First-principles data

DFT-PBEsol predicts that RuNb$_2$ (space group P$\bar{3}$m1) has a lowest optical-branch frequency at the BZ center (negative for an imaginary mode) of 167.8 cm⁻¹.
PBE0 predicts that Al on Hf's site next to Mg on Hf's site in HfZrO4 (space group Pc) (an ordered alloy) (remark: the host may rearrange around Al_Hf–Mg_Hf(-1)) has a complex binding energy ((Al$_{\mathrm{Hf}}$–Mg$_{\mathrm{Hf}}$)$^{1-}$ formed from Al$_{\mathrm{Hf}}^{0}$ + Mg$_{\mathrm{Hf}}^{1-}$, energy released on pairing) of 1.43 eV.
DFT-HSE06 predicts that Cs$_2$V$_2$O$_9$P$_2$ (space group P$\bar{1}$) has a magnitude of the largest V magnetic moment within atomic spheres of 1.41 μB.
r2SCAN+SOC gives electrons as charge carriers in YBaGe$_4$N$_7$ (space group P6$_3$mc) a Seebeck coefficient S at T = 300 K and doping concentration 1e+18 cm⁻³ of -322 μV/K, a Seebeck coefficient S at T = 300 K and doping concentration 1e+19 cm⁻³ of -143 μV/K and a Seebeck coefficient S at T = 300 K and doping concentration 1e+20 cm⁻³ of -39 μV/K.
DFT-r2SCAN predicts that Pt$_3$VLa$_2$Ge$_4$ (space group P$\bar{4}$m2) has an electric field gradient (EFG) V$_{zz}$ at lanthanum nuclei of 3.59 ×10²¹ V/m², a quadrupole asymmetry parameter for lanthanum of 0.21, a magnitude of C$_Q$(La) of 17.9 MHz and a highest La NQR frequency of 3.81 MHz.
DFT-r2SCAN predicts that Sn$_2$PSe (space group R$\bar{3}$m) has a Sn 5s orbital occupancy per atom of 1.7, a band center ε_5s − E$_F$ of occupied Sn states of -6.30 eV, a Sn 5p orbital occupancy per atom of 1.9, a P 3p orbital occupancy per atom of 3.7, a band center ε_3p − E$_F$ of occupied P states of -3.41 eV and a Se 4p orbital occupancy per atom of 4.4.
r2SCAN+rVV10 gives PaSrTl$_2$Br$_8$ (space group P2/m) a magnetization M of 0.08 Bohr magnetons per atom.
DFT-r2SCAN predicts that InCd$_2$AgS$_4$ (space group I$\bar{4}$2m) (-4.5% (001) biaxial strain) has an out-of-plane strain normal to (001) of 6.556 %.
DFT-r2SCAN predicts that a single phosphorus impurity atom in Mn$_6$ZrGe$_6$ (space group P6/mmm) (remark: it replaces Ge) has an enthalpy of dissolution per solute atom at saturation of 0.60 eV and a relaxation volume ΔV$_{rel}$ of -3.6 Å³ per solute atom.
DFT-r2SCAN gives RhCrV$_2$ (space group P4/mmm) a real part of the dielectric constant at a wavelength of 633 nm of 3.5 and a dielectric loss factor ε″ at 633 nm wavelength of 31.
MACE-MPA-0 (machine-learned potential) gives NiMoTi$_2$ (space group P4/mmm) (remark: without LO-TO splitting) a highest optical phonon frequency at Γ of 277 cm⁻¹.
r2SCAN+rVV10 with HSE06 band edges gives W$_{\mathrm{Nb}}$ in NbK$_3$Se$_4$ (space group Pnma) a PL band width W(300 K) for hole capture by the 0 state of 0.31 eV.
DFT-r2SCAN gives BiCuPd$_2$ (space group Fm$\bar{3}$m) a reflectance dip wavelength of 620 nm and a R at the reflectance dip of 38 %.
DFT-r2SCAN gives Ir$_6$TiZr$_5$ (space group C2/m) a formation energy per atom of -0.98 eV per atom.
DFT-PBEsol gives Ca$_3$S$_2$Se (space group P$\bar{3}$m1) a Debye temperature (elastic) of 409.7 K.
r2SCAN+rVV10 gives AgKRb$_2$O$_2$ (space group Pnnm) an energy above the ground-state hull of 35 meV atom⁻¹, a cohesive energy (E$_{coh}$) of 2.94 eV per atom and a mass density of 4.16 g cm⁻³.
DSH gives NaH2I (space group Pmmn) a theoretical minimum vertical band gap of 7.184 eV.
DFT-r2SCAN gives CdCeNa$_2$O$_4$ (space group P2/m) an electric field gradient (EFG) V$_{zz}$ at cerium nuclei of 14.8 ×10²¹ V/m², a quadrupole asymmetry parameter for cerium of 0.14, an electric field gradient (EFG) V$_{zz}$ at cadmium nuclei of 4.29 ×10²¹ V/m² and a quadrupole asymmetry parameter for cadmium of 0.44.
vdW-DF3-opt2 predicts that W$_5$Nb (space group C2/m) has an electronic density of states near the Fermi level (within about 0.4 eV) of 0.428 states/eV per atom.
DFT-r2SCAN predicts that AuZnGa (space group F-43m) has an average net Bader charge per Au atom of -1.09 e, an average net Bader charge per Zn atom of 0.52 e and an average net Bader charge per Ga atom of 0.57 e.
DFT-r2SCAN predicts that Ag$_2$Pd$_3$Y (space group Cmmm) has a bare plasma frequency ω$_{pl}$ of 4.81 eV, a Fermi velocity v$_F$ (rms) of 7.56 ×10⁵ m/s, a λ × ρ$_0$ of 16.7 ×10⁻¹⁶ Ω m², a smallest intraband plasma frequency of 4.11 eV, a largest principal value of ω$_p$ of 5.12 eV and a resistivity scaling figure of merit ρλ for the best axis of 14.1 ×10⁻¹⁶ Ω m².
r2SCAN+rVV10 shifted to the HSE06 gap gives NpRb$_3$S$_4$ (space group P2/c) a theoretical energy difference ΔE (absorption onset minus band gap) of 0.05 eV, a direct absorption edge (α = 10 μm⁻¹) of 1.35 eV, a direct optical absorption coefficient α at λ = 589 nm of 11 per μm and a theoretical maximum power conversion efficiency of a 0.5 μm thick solar cell from direct absorption of 31.3 %.
r2SCAN+rVV10 gives the RuP$_2$ (010)/MoSe$_2$ (0001) interface a separation work of 0.412 J/m2, a shortest film–substrate distance of 3.26 Å and an interfacial dipole of 0.115 eV.
DFT-r2SCAN predicts that NiMn$_4$Ta$_5$ (space group P4/mmm) has a volume per atom of 14.2 Å3/atom.